DFT results

Ca$_{5}$Cu$_{2}$Ag (space group #140)
functional: r²SCAN
remark: metallic, and in good metals electrons carry most of the heat
B/G: 2.20
longitudinal speed of sound: 4.01 km/s
transverse wave speed c$_{T}$: 2.13 km/s
v$_{m}$: 2.38 km/s
θ$_{Debye}$: 234 K
minimum phonon thermal conductivity: 0.50 W m-1 K-1

12R-Cs$_{2}$NaFeF$_{6}$
functional: r2SCAN+U
B/G: 1.98
longitudinal speed of sound: 3.82 km/s
transverse wave speed c$_{T}$: 2.10 km/s
v$_{m}$: 2.34 km/s
θ$_{Debye}$: 270 K
minimum phonon thermal conductivity: 0.67 W m-1 K-1

Nb$_{2}$Fe$_{3}$Ni (space group #166)
functional: r²SCAN
remark: metallic, and in good metals electrons carry most of the heat
B/G: 2.25
longitudinal speed of sound: 5.78 km/s
transverse wave speed c$_{T}$: 3.05 km/s
v$_{m}$: 3.41 km/s
θ$_{Debye}$: 429 K
minimum phonon thermal conductivity: 1.2 W m-1 K-1

Pd$_{2}$SnGe (space group #14)
functional: r²SCAN
remark: metallic, and in good metals electrons carry most of the heat
B/G: 3.19
longitudinal speed of sound: 4.27 km/s
transverse wave speed c$_{T}$: 2.01 km/s
v$_{m}$: 2.26 km/s
θ$_{Debye}$: 258 K
minimum phonon thermal conductivity: 0.68 W m-1 K-1

ScRhSn$_{2}$ (space group #63)
functional: r²SCAN
remark: metallic, and in good metals electrons carry most of the heat
B/G: 3.27
longitudinal speed of sound: 4.38 km/s
transverse wave speed c$_{T}$: 2.04 km/s
v$_{m}$: 2.30 km/s
θ$_{Debye}$: 250 K
minimum phonon thermal conductivity: 0.63 W m-1 K-1

Pd$_{6}$ZnIn (space group #123)
functional: r²SCAN
remark: metallic, and in good metals electrons carry most of the heat
B/G: 5.82
longitudinal speed of sound: 4.28 km/s
transverse wave speed c$_{T}$: 1.60 km/s
v$_{m}$: 1.81 km/s
θ$_{Debye}$: 218 K
minimum phonon thermal conductivity: 0.68 W m-1 K-1

NdAuSn (space group #186)
functional: r²SCAN
remark: metallic, and in good metals electrons carry most of the heat
B/G: 1.87
longitudinal speed of sound: 3.71 km/s
transverse wave speed c$_{T}$: 2.07 km/s
v$_{m}$: 2.31 km/s
θ$_{Debye}$: 235 K
minimum phonon thermal conductivity: 0.51 W m-1 K-1

Eu3Pd2 (space group R-3)
functional: r²SCAN
remark: metallic, and in good metals electrons carry most of the heat
B/G: 2.33
longitudinal speed of sound: 2.77 km/s
transverse wave speed c$_{T}$: 1.45 km/s
v$_{m}$: 1.62 km/s
θ$_{Debye}$: 160 K
minimum phonon thermal conductivity: 0.35 W m-1 K-1